1. Ba5Sr2In5 (No. 166): r²SCAN interband contribution to ε2 at 3 eV 6.5, interband contribution to ε2 at 5 eV 3.2